At the r2SCAN level, ZnMoN2 (P63/mmc, No. 194) shows a static relative permittivity of 30.2. At the r2SCAN+rVV10 with HSE06 band edges level, P-4m2 AlInP2(112) [zincblende (110)] on Pmc21 AlInN2(100) [wurtzite (11-20)] shows a hole barrier from AlInP2 into AlInN2 of 0.64 eV and an electron barrier from AlInN2 into AlInP2 of 0.31 eV. According to SCAN, Ba2RuN2 (I4/mmm) (remark: doubtful: the gap is so narrow that the bands may be crossed or inverted) has a theoretical minimum vertical band gap of 0.123 eV. At the Boltzmann equation in r2SCAN+U level, ZrWO4 (R-3m) (temperature: 300) (remark: without scattering by spins) shows an average lattice thermal conductivity at 300 K from the Boltzmann transport equation with r2SCAN+U of 16.45 W/(m K), a lattice thermal conductivity along the least conductive direction at 300 K (BTE, r2SCAN+U) of 15.08 W/(m K) and a ratio of κ_ph along the most conductive direction to that along the least conductive (300 K, Boltzmann equation, r²SCAN+U) of 1.14. At the r2SCAN level, Rb3Pt2O4 (Cmcm) shows an effective mass of electrons of 17.00 mₑ. At the HSE06 level, interstitial zinc (Zn_i) diffusion in SiGe (ordered zinc-blende, neutral) shows a migration energy barrier for 3D percolation of 1.10 eV. At the r2SCAN level, HfPd3Ga2 (P-3m1, No. 164) shows an interband contribution to ε_2 at 3 eV of 11 and an interband contribution to ε_2 at 5 eV of 8.8. At the r2SCAN+rVV10 level, amorphous Si56N44 at 2.637 g/cm³ (remark: a learned potential made the glass; this method failed its lab check; its conductivities tend to be low) shows a 100 K thermal conductivity by the Allen-Feldman (AF) method of 0.444 W/(m K), a 150 K thermal conductivity by the Allen-Feldman (AF) method of 0.678 W/(m K), a 200 K thermal conductivity by the Allen-Feldman (AF) method of 0.842 W/(m K), a 250 K thermal conductivity by the Allen-Feldman (AF) method of 0.956 W/(m K), a 400 K thermal conductivity by the Allen-Feldman (AF) method of 1.14 W/(m K) and a 500 K thermal conductivity by the Allen-Feldman (AF) method of 1.20 W/(m K). According to r2SCAN, Sc2Mg2Ag (I4/mmm) has an unscreened free-carrier plasma energy ħω_p of 3.91 eV, a minimum Drude plasma frequency over polarization directions of 2.99 eV, an energy of the lowest plasmon mode of 11.48 eV, a plasmonic figure of merit −ε′/ε″ at 633 nm of 0.57, an α_s (opaque sample) of 39 % and a daylight transmission at 10 nm thickness of 38 %. According to r2SCAN+rVV10, Ca2GaBi2 (Cmc21, No. 36) has an electric field gradient V_zz at Ga of -4.24 ×10²¹ V/m², a Ga quadrupolar asymmetry parameter η_Q of 0.81, a Ga quadrupolar coupling constant C_Q (absolute value) of 17.6 MHz and a highest-frequency Ga NQR line of 9.69 MHz. According to r2SCAN, ErSnGe (Cmcm, No. 63) has a volume-normalised absorption cross-section of a small spherical particle in water over 400–700 nm of 15 μm²/μm³ and a volume-normalised absorption cross-section of a small spherical particle in water over 700–1350 nm of 5.4 μm²/μm³. According to MS0, the (100) surface of ZrCoCu2 (I4/mmm) (5.4 Å film) has a density of states within about 0.2 eV of the Fermi energy of 0.474 states/eV per atom, a spin polarization near E_F of -17.08 % and a largest local magnetic moment (spin contribution) of 1.759 Bohr magnetons. At the r2SCAN+rVV10 level, chalcopyrite magnesium germanium phosphide (101) on a tetragonal silver gallium selenide (101) substrate, fit 3 shows a shortest interfacial contact distance of 2.28 Å. At the r2SCAN level, Ba2RhZnSe6 (Fm-3m, No. 225) (remark: doubtful) shows a density of states within about 0.2 eV of the Fermi energy of 0.792 states/eV per atom. At the r2SCAN level, SrZnV2O7 (P21/c) shows a Sr-projected ⟨ω_ph⟩ of 131 cm^-1, a Zn-projected ⟨ω_ph⟩ of 171 cm^-1, a V-projected ⟨ω_ph⟩ of 413 cm^-1 and an O-projected ⟨ω_ph⟩ of 430 cm^-1. According to SG4, MgZnSe2 (R-3m, No. 166) has a ΔE_f of -0.79 eV/atom. At the r2SCAN level, In2GaAsBi2 (I-4m2) (on the lattice of In2GaAsSb2) shows a frequency of the lowest Γ-point optical mode (negative values denote imaginary frequencies) of 24.16 cm^-1. According to r2SCAN, Ca2CuSi2 (C2/m, No. 12) has a shortest Si–Si distance of 2.42 Å, a shortest Cu–Si bond length of 2.48 Å and a shortest Ca–Si bond length of 2.99 Å. According to r2SCAN, FrH2PO2 (Pnma, No. 62) has a shortest H–P bond length of 1.42 Å, a shortest P–O bond length of 1.50 Å and a shortest Fr–O bond length of 3.12 Å. According to r2SCAN+U, Ca6AlCr3Si6O24 (C2/c) has an effective mass m_n* for electrons 9° away from the c axis of 24 mₑ and an electron effective mass at 9° from the normal to the bc plane of 35 mₑ. According to r2SCAN+SOC, holes in cesium tetradecahydrononaborate (P-1, No. 2) (remark: The holes are so heavy that they may hop rather than move in bands, which the calculation assumes) has a S (600 K, doping 1e+18 cm⁻³) of 774 μV K⁻¹, a S (600 K, doping 1e+19 cm⁻³) of 576 μV K⁻¹, a S (600 K, doping 1e+20 cm⁻³) of 377 μV K⁻¹ and a S (600 K, doping 1e+21 cm⁻³) of 171 μV K⁻¹. According to r2SCAN, breyite (calcium metasilicate) (P-1, No. 2) has a percentage change in lattice constant a for a volume change of 1% of 0.38, a percent change in lattice parameter b per 1% change in volume of 0.36 and a percent change in lattice parameter c per 1% change in volume of 0.38. At the HSE06 level, AuF4 (Fdd2, No. 43) shows a theoretical lowest direct bandgap of 2.09 eV and a theoretical E_g (with SOC) of 1.90 eV. According to r2SCAN, MoBr3Cl (C2/m, No. 12) has a ⟨μ_spin(Mo)⟩ including induced moments of 2 Bohr magnetons.